CaLa2YBi4 in P2/m; r2SCAN+rVV10; ΔE_hull 55 meV per atom; cohesive energy Ec 4.27 eV/atom; DOS at the Fermi level 0.47 per eV per atom; unenhanced Sommerfeld coefficient γ 8.80 mJ/(mol K²); calculated density 7.51 g/cm^3; ΔHf (incl. SOC) -1.132 eV/atom
EuAg₄In₈ in I4/mmm, tetragonal; r²SCAN; ΔE_hull 27 meV per atom; cohesive energy Ec 2.71 eV/atom; DOS at the Fermi level 0.35 per eV per atom; unenhanced Sommerfeld coefficient γ 10.8 mJ/(mol K²); calculated density 8.44 g/cm^3